Simulation summary

Bi2Ca2Ba (Cmc21) / PBE / unit cell volume (20 atoms): 773.6 Å³
Pb3Mg3TeO14P2 (P321) / r2SCAN / unit cell volume: 320.6 Å³ / number of atoms in the cell: 23
YMoAlC (P21/m) / r2SCAN / unit cell volume: 131.3 Å³ / number of atoms in the cell: 8 / volume per atom: 16.41 Å³
SrB2C2 (I4/mcm) / PET-OMAD-S (machine-learned potential) / cell volume V (Z = 4): 231.8 Å³